compound, space group, functional, result
NaSrCmWO₆, F-43m, DFT (r2SCAN), electron DOS effective mass 5.4 m_e; effective DOS Nc (T = 300 K) 3.1e+20 cm^-3; energy separation to the next conduction band of the same spin 0.03 eV; effective hole mass 2.4 m_e; hole density-of-states effective mass 5.7 m_e; effective DOS Nv (T = 300 K) 3.4e+20 cm^-3
La₄N₂TeSe₂, C2/m, r²SCAN+rVV10, electron DOS effective mass 1.3 m_e; effective DOS Nc (T = 300 K) 3.5e+19 cm^-3; E_CB2 − E_CB1 0.96 eV; effective hole mass 1.1 m_e; hole density-of-states effective mass 1.9 m_e; effective DOS Nv (T = 300 K) 6.6e+19 cm^-3
YIrO₄, P2₁/c, DFT (r2SCAN), electron DOS effective mass 5.8 m_e; effective DOS Nc (T = 300 K) 3.5e+20 cm^-3; energy separation to the next conduction band of the same spin 0.07 eV; effective hole mass 2.5 m_e; hole density-of-states effective mass 6.8 m_e; effective DOS Nv (T = 300 K) 4.4e+20 cm^-3
Cs3Sm(PO4)2, P-3m1, DFT (r2SCAN), electron DOS effective mass 0.65 m_e; effective DOS Nc (T = 300 K) 1.3e+19 cm^-3; E_CB2 − E_CB1 0.43 eV; effective hole mass 7.1 m_e; hole density-of-states effective mass 14 m_e; effective DOS Nv (T = 300 K) 1.3e+21 cm^-3
EuCuTeO₆, P-31c, DFT (r2SCAN), electron DOS effective mass 12 m_e; effective DOS Nc (T = 300 K) 1.1e+21 cm^-3; energy separation to the next conduction band of the same spin 0.00 eV; effective hole mass 4.8 m_e; hole density-of-states effective mass 4.9 m_e; effective DOS Nv (T = 300 K) 2.7e+20 cm^-3
SrReN₃, C2/c, DFT (r2SCAN), electron DOS effective mass 4.5 m_e; effective DOS Nc (T = 300 K) 2.4e+20 cm^-3; E_CB2 − E_CB1 0.03 eV; effective hole mass 7.7 m_e; hole density-of-states effective mass 9.4 m_e; effective DOS Nv (T = 300 K) 7.2e+20 cm^-3
Rb2Ca2Si3O9, Pc, DFT (r2SCAN), electron DOS effective mass 0.50 m_e; effective DOS Nc (T = 300 K) 8.9e+18 cm^-3; E_CB2 − E_CB1 1.23 eV; effective hole mass 32 m_e; hole density-of-states effective mass 22 m_e; effective DOS Nv (T = 300 K) 2.6e+21 cm^-3
Cs₅HBr₄, I4/mmm, r²SCAN+rVV10, electron DOS effective mass 0.68 m_e; effective DOS Nc (T = 300 K) 1.4e+19 cm^-3; E_CB2 − E_CB1 0.20 eV; effective hole mass 2.3 m_e; hole density-of-states effective mass 3.9 m_e; effective DOS Nv (T = 300 K) 1.9e+20 cm^-3